Computed values

When tetragonal V4C (I4_1/amd, No. 141) is calculated with DFT (r2SCAN), the mean Bader charge on vanadium atoms is 0.50 e and the mean Bader charge on carbon atoms is -1.98 e.

We ran r²SCAN+rVV10 on orthorhombic Ca2YTe3 (Immm, No. 71) and found that its mean Bader charge on calcium atoms is 1.42 e, its mean Bader charge on yttrium atoms is 1.73 e and its mean Bader charge on tellurium atoms is -1.53 e.